Calculations on conduction electrons in Ag<sub>2</sub>Ga<sub>2</sub>Te<sub>3</sub>S in C2 with HSE06+SOC yield a Seebeck coefficient at 300 K (doping 1e+18 per cm³) of -232 μV/K, a Seebeck coefficient at 300 K (doping 1e+19 per cm³) of -82 μV/K and a Seebeck coefficient at 300 K (doping 1e+20 per cm³) of -24 μV/K.
With r2SCAN, we obtain for DyPdZn in P-62m an elastic constant (C11) of 134 GPa, an elastic constant (C12) of 78.9 GPa, an elastic constant (C13) of 85.7 GPa, an elastic constant (C33) of 117 GPa and an elastic constant (C44) of 31.2 GPa.
With r2SCAN+D3(BJ), we obtain for C<sub>4</sub>H<sub>5</sub>N<sub>3</sub>O<sub>2</sub> in P1 a longest distance from H to its first shell of neighbours of 1.088 Å.
With r2SCAN, we obtain for Y<sub>6</sub>ScS<sub>8</sub> in Fm-3m a states at the Fermi level of 0.36 per eV per atom.